Crystal, Space group, Theory, Result
cubic LiPdTl2, Fm-3m, DFT (PBEsol), ω_log 6.6 meV; clean-limit London penetration depth 34 nm; product λ⟨ω²⟩ of EPC constant and mean square phonon frequency 72 meV²
rhombohedral Ra3Pt2, R-3m, DFT (PBEsol), ω_log 5.1 meV; product λ⟨ω²⟩ of EPC constant and mean square phonon frequency 7 meV²
trigonal Ti3Se4S2, P-3m1, DFT (PBEsol), ω_log 17.1 meV; clean-limit London penetration depth 91 nm; coherence length ξ of the defect-free superconductor 1527 nm; product λ⟨ω²⟩ of EPC constant and mean square phonon frequency 167 meV²
TiMo, Imma, DFT (PBEsol), ω_log 19.0 meV; clean-limit London penetration depth 47 nm; coherence length ξ of the defect-free superconductor 53 nm; relative spread of the superconducting gap Δk across the Fermi surface 48 %; product λ⟨ω²⟩ of EPC constant and mean square phonon frequency 348 meV²
hexagonal SrGaSi, P6_3/mmc, DFT (PBEsol), ω_log 5.9 meV; clean-limit London penetration depth 78 nm; coherence length ξ of the defect-free superconductor 37 nm; relative spread of the superconducting gap Δk across the Fermi surface 40 %; product λ⟨ω²⟩ of EPC constant and mean square phonon frequency 164 meV²
Pd5GaBi, P4/mmm, DFT (PBEsol), ω_log 10.8 meV; product λ⟨ω²⟩ of EPC constant and mean square phonon frequency 26 meV²
tetragonal SrIn2Ga2, I4/mmm, DFT (PBEsol), ω_log 9.3 meV; product λ⟨ω²⟩ of EPC constant and mean square phonon frequency 52 meV²
tetragonal ThRh2Ge2, I4/mmm, DFT (PBEsol), ω_log 15.5 meV; clean-limit London penetration depth 60 nm; coherence length ξ of the defect-free superconductor 1851 nm; product λ⟨ω²⟩ of EPC constant and mean square phonon frequency 140 meV²
TiVC2, R-3m, DFT (PBEsol), ω_log 40.8 meV; clean-limit London penetration depth 50 nm; coherence length ξ of the defect-free superconductor 166 nm; relative spread of the superconducting gap Δk across the Fermi surface 65 %; product λ⟨ω²⟩ of EPC constant and mean square phonon frequency 1255 meV²
TaNbC2, R-3m, DFT (PBEsol), ω_log 26.4 meV; clean-limit London penetration depth 36 nm; coherence length ξ of the defect-free superconductor 73 nm; relative spread of the superconducting gap Δk across the Fermi surface 28 %; product λ⟨ω²⟩ of EPC constant and mean square phonon frequency 1228 meV²
rhombohedral Th3ScPb3Bi, R3m, DFT (PBEsol), ω_log 9.8 meV; product λ⟨ω²⟩ of EPC constant and mean square phonon frequency 21 meV²
cubic TiNb2Cd, F-43m, DFT (PBEsol), ω_log 14.3 meV; clean-limit London penetration depth 66 nm; coherence length ξ of the defect-free superconductor 44 nm; relative spread of the superconducting gap Δk across the Fermi surface 28 %; product λ⟨ω²⟩ of EPC constant and mean square phonon frequency 235 meV²; Jd (clean limit) 53 MA/cm²
orthorhombic ScGeH, Cmcm, DFT (PBEsol), ω_log 27.9 meV; clean-limit London penetration depth 63 nm; coherence length ξ of the defect-free superconductor 1658 nm; product λ⟨ω²⟩ of EPC constant and mean square phonon frequency 1012 meV²
hexagonal PdPt2, P6_3/mmc, DFT (PBEsol), ω_log 12.1 meV; clean-limit London penetration depth 37 nm; coherence length ξ of the defect-free superconductor 707 nm; product λ⟨ω²⟩ of EPC constant and mean square phonon frequency 88 meV²
RaAgO2, P4/mmm, DFT (PBEsol), ω_log 29.7 meV; product λ⟨ω²⟩ of EPC constant and mean square phonon frequency 342 meV²
AlB2-type LuB2, -, DFT (PBEsol), ω_log 40.5 meV; clean-limit London penetration depth 39 nm; coherence length ξ of the defect-free superconductor 3448 nm; product λ⟨ω²⟩ of EPC constant and mean square phonon frequency 1065 meV²
LiCoTaSe4, R3m, DFT (PBEsol), ω_log 11.2 meV; clean-limit London penetration depth 126 nm; coherence length ξ of the defect-free superconductor 22 nm; relative spread of the superconducting gap Δk across the Fermi surface 86 %; product λ⟨ω²⟩ of EPC constant and mean square phonon frequency 237 meV²
CrB-type ThPt, -, DFT (PBEsol), ω_log 7.7 meV; product λ⟨ω²⟩ of EPC constant and mean square phonon frequency 31 meV²
orthorhombic LaIn2, Imma, DFT (PBEsol), ω_log 9.7 meV; clean-limit London penetration depth 88 nm; coherence length ξ of the defect-free superconductor 1015 nm; product λ⟨ω²⟩ of EPC constant and mean square phonon frequency 53 meV²
tetragonal LaPdGe, I4_1md, DFT (PBEsol), ω_log 9.8 meV; clean-limit London penetration depth 87 nm; coherence length ξ of the defect-free superconductor 93 nm; relative spread of the superconducting gap Δk across the Fermi surface 43 %; product λ⟨ω²⟩ of EPC constant and mean square phonon frequency 97 meV²
hexagonal MgAlB4, P6/mmm, DFT (r2SCAN), ω_log 60.8 meV; twice the first moment of the Eliashberg function α²F(ω) in r2SCAN 1436 meV²
orthorhombic YSn2, Cmmm, DFT (PBEsol), ω_log 10.7 meV; clean-limit London penetration depth 49 nm; coherence length ξ of the defect-free superconductor 2811 nm; product λ⟨ω²⟩ of EPC constant and mean square phonon frequency 71 meV²
CaPb3, Pm-3m, DFT (PBEsol), ω_log 7.6 meV; clean-limit London penetration depth 51 nm; coherence length ξ of the defect-free superconductor 6782 nm; product λ⟨ω²⟩ of EPC constant and mean square phonon frequency 33 meV²
A15 Mo3Re, -, DFT (PBEsol), ω_log 18.3 meV; clean-limit London penetration depth 52 nm; coherence length ξ of the defect-free superconductor 44 nm; relative spread of the superconducting gap Δk across the Fermi surface 28 %; product λ⟨ω²⟩ of EPC constant and mean square phonon frequency 319 meV²